Simulation summary

1. YCl₃ in No. 176: r²SCAN volume of the conventional unit cell 192.9 Å³, number of atoms in the cell 8, volume per atom 24.12 Å³
2. K₂Zn₃S₄ in No. 72: GGA-PBE volume of the conventional unit cell 851.4 Å³, number of atoms in the cell 36